First-principles data

| Crystal | Symmetry | Case | Functional | Remark | Result |
|---|---|---|---|---|---|
| Ba<sub>4</sub>PtIn | P2<sub>1</sub>/m, #11 | - | r2SCAN meta-GGA | - | D(E<sub>F</sub>) with spin-orbit interaction 0.87 per eV per atom |
| (001)-oriented YB<sub>2</sub>C<sub>2</sub> surface | P4/mbm, #127 | a half-occupied layer of Y termination above B<sub>2</sub>C<sub>2</sub> | r2SCAN meta-GGA | - | E<sub>surf</sub> 1.8 J m-2 |
| ScMg<sub>2</sub>Zn<sub>3</sub> | P-3m1, #164 | - | r2SCAN meta-GGA | - | bare plasma frequency ω<sub>pl</sub> 4.81 eV; Fermi-surface rms average of v<sub>F</sub> 7.02 ×10⁵ m/s; figure of merit ρ<sub>0λ</sub> 15.7 ×10⁻¹⁶ Ω m²; minimum plasma frequency 4.24 eV; maximum plasma frequency 5.07 eV; resistivity–mean free path product along the best axis 14.2 ×10⁻¹⁶ Ω m² |
| Cr2Co | Fd-3m | - | DFT (PBEsol) | - | E<sub>form</sub> 0.3 eV atom⁻¹ |
| cubic CdS (110)/cubic PbS (110) junction, coincidence cell 2 | - | - | r2SCAN+rVV10 with HSE06 band edges | - | band offset VBM(film) − VBM(substrate) -1.39 eV; band offset CBM(film) − CBM(substrate) 0.281 eV |
| SrMg5N2Sb2 | I4/mmm | - | MGGAC | - | computed band gap E<sub>g</sub> 1.0 eV |
| Cu<sub>2</sub>ScF<sub>8</sub> | C2/m, #12 | - | r2SCAN meta-GGA | - | volume per atom 12 Å3/atom |
| zircon-type scandium orthophosphate | I4<sub>1</sub>/amd, #141 | Zr dopant on a Sc site | r2SCAN with HSE06 band edges | further charges may be stable | zero-phonon line for hole capture in charge state 0 5.55 eV; Franck–Condon relaxation energy on hole trapping by the 0 charge state 0.66 eV; mean energy of the phonons coupled to hole capture by a centre of charge 0 103 meV; lower-bound estimate of the Huang–Rhys parameter S for hole trapping in charge state 0 6.4; luminescence band maximum for radiative capture of a hole by the defect with charge 0 4.89 eV |
| K<sub>2</sub>Pb<sub>2</sub>O<sub>3</sub> | I2<sub>1</sub>3, #199 | electron carriers | r2SCAN with spin–orbit coupling | - | maximum power factor divided by relaxation time at 300 K with a Seebeck coefficient magnitude of at least 100 μV/K 2.7 ×10¹⁰ W/(m K² s); maximum power factor divided by relaxation time at 600 K with a Seebeck coefficient magnitude of at least 100 μV/K 11 ×10¹⁰ W/(m K² s) |
| LaNiRhIn<sub>2</sub> | P4/nmm, #129 | - | r2SCAN meta-GGA | - | N_5d(E<sub>F</sub>) of La in states/(eV·La atom) 0.85; N_4f(E<sub>F</sub>) of La in states/(eV·La atom) 0.072; N_3d(E<sub>F</sub>) of Ni in states/(eV·Ni atom) 0.54; N_4d(E<sub>F</sub>) of Rh in states/(eV·Rh atom) 0.31; N_5s(E<sub>F</sub>) of In in states/(eV·In atom) 0.037; N_5p(E<sub>F</sub>) of In in states/(eV·In atom) 0.46 |
| SnZr on a-Al<sub>2</sub>O<sub>3</sub> | - | - | r2SCAN with HSE06 band edges | a learned potential made the glass; doubtful | Schottky barrier height for holes 4.33 eV |
| IrS2 | Pnma | O on S's site, site 4c at 0.49 0.25 0.72, in the growth that favours it most | r2SCAN with HSE06 band edges | - | ΔE<sub>f</sub>(q = +2) with the Fermi energy at the VBM 1.35 eV; ΔE<sub>f</sub>(q = +1) with the Fermi energy at the VBM 1.09 eV; ΔE<sub>f</sub>(q = 0) with the Fermi energy at the VBM 0.91 eV |
| Hg<sub>4</sub>Te<sub>2</sub>SeS | I-42m, #121 | - | r2SCAN+rVV10 | - | pressure shift rate of the highest-frequency vibrational mode 8.3 cm-1/GPa; Grüneisen parameter γ<sub>i</sub> of the highest-wavenumber mode 1.73; minimum phonon Gruneisen parameter with a low-frequency cutoff of 50 cm-1 1.3; B<sub>0</sub> 49 GPa |
| Y<sub>2</sub>Cu | C2/m, #12 | - | r2SCAN meta-GGA | - | bare plasma frequency ω<sub>pl</sub> 2.44 eV; Fermi-surface rms average of v<sub>F</sub> 2.70 ×10⁵ m/s; figure of merit ρ<sub>0λ</sub> 24.5 ×10⁻¹⁶ Ω m²; minimum plasma frequency 1.79 eV; maximum plasma frequency 2.90 eV; resistivity–mean free path product along the best axis 18.8 ×10⁻¹⁶ Ω m² |
| ScPdSb | P6<sub>3</sub>mc, #186 | - | r2SCAN meta-GGA | - | E<sub>form</sub> -1.0 eV atom⁻¹ |
| Si<sub>3</sub>C | P-4m2, #115 | - | DFT (PBEsol) | doubtful | room-temperature resistivity 59 μΩ·cm |
| Pt2Mo-type MoNi<sub>2</sub> | - | -4.5% biaxial strain in the (001) plane, other dimensions held | r2SCAN meta-GGA | - | density of states N(E) averaged over approximately E<sub>F</sub> ± 0.2 eV 0.587 states/eV per atom; Fermi velocity averaged over the Fermi surface 4.291 10⁵ m/s; E<sub>strained</sub> − E<sub>unstrained</sub> 101.2 meV per atom; average in-plane stress (tensile positive) -33.43 GPa |
| Cu<sub>5</sub>Sn<sub>2</sub>Te<sub>7</sub> | C2, #5 | - | r2SCAN+rVV10 | - | shear modulus 21.0 GPa; modulus of elasticity 56.2 GPa; Poisson's ratio 0.34; ρ 6.23 g/cm³; bulk modulus 57.0 GPa; elastic anisotropy (universal index) 0.73 |
| MgZnTeSe | R3m, #160 | temperature: 300, mass of: Mg, mass: 65.4 | Boltzmann equation in r2SCAN, with Mg's mass set to 65.4 | - | relative coherence contribution to the lattice thermal conductivity at 300 K (BTE, r2SCAN, one element's mass changed) 0.62 %; relative weight of four-phonon processes in the scattering of heat-conducting phonons at 300 K after changing the mass of one atomic species (r2SCAN Boltzmann transport) 14.1 %; Λ<sub>50</sub> at 300 K (phonon BTE, r2SCAN, mass of one element changed) 82.3 nm; a-axis lattice thermal conductivity κ<sub>lat</sub> at 300 K with mass substitution on one element (r2SCAN, phonon BTE) 13.05 W/m-K; b-axis lattice thermal conductivity at 300 K (BTE, r2SCAN) with the atomic mass of one element changed 13.05 W/m-K; κ<sub>ph</sub> ∥ c (300 K, phonon BTE, DFT-r2SCAN, modified mass for one element) 9.63 W/m-K |
| Rb<sub>2</sub>Cd<sub>2</sub>Te<sub>2</sub>Se | C2/m, #12 | - | r2SCAN+rVV10 | - | minimum cadmium–selenium bond distance d<sub>min</sub> 2.59 angstrom; minimum cadmium–tellurium bond distance d<sub>min</sub> 2.86 angstrom; minimum rubidium–selenium bond distance d<sub>min</sub> 3.34 angstrom |
| Al<sub>31</sub>Ge<sub>16</sub>BiS<sub>16</sub> | P2, #3 | - | an optimally tuned hybrid (PBE-based) | - | tuned SR EXX fraction 29.8 %; spread Ω of the Wannier function used in the optimal tuning 3.78 Å² |
| HfIrRhSn | I-4m2, #119 | neutral vacant Hf site, 32-atom cell, from the pure elements | DFT (PBEsol) | - | energy of formation 2.7 eV |
| crystalline ScTiN<sub>2</sub> on a-HfO<sub>2</sub>, interfacial oxygen 4.5 nm⁻² | - | - | r2SCAN with HSE06 band edges | a learned potential made the glass; doubtful | Schottky barrier height for holes 3.07 eV |
| LaCe<sub>2</sub>Cu<sub>2</sub>Al<sub>7</sub> | R-3m, #166 | - | r2SCAN meta-GGA | - | average Bader volume per La atom 22.4 Å3; average Bader volume per Ce atom 22.4 Å3; average Bader volume per Cu atom 21.1 Å3; average Bader volume per Al atom 17.8 Å3 |